Computed values

| Crystal | Space group | System | Method | Result |
|---|---|---|---|---|
| TlSnAsTe3 | P21/m | - | r2SCAN+rVV10 | electronic DOS at the Fermi energy 0.12 per eV per atom |
| gadolinium molybdate (Gd2Mo3O12) | C2/c, No. 15 | - | r2SCAN+U+rVV10 | min. optical phonon freq. (Γ point) 47 cm-1 |
| Sr3Cr2TiO9 | C2 | - | r2SCAN+U and PBEsol+U | C44 117 GPa; C55 115 GPa; C66 122 GPa; C15 -3.2 GPa; C25 6.3 GPa; C35 2.1 GPa |
| Sc2TiN3 | P-3m1 | on the lattice of Sc2HfN3 | WC | DOS within ~0.2 eV of EF 0.260 states/eV per atom |